| Formula | Space group | Functional | Unit cell volume (Z = 2) [Å³] |
|---|---|---|---|
| HfIn₂C | P6₃/mmc, hexagonal | r2SCAN | 147.8 |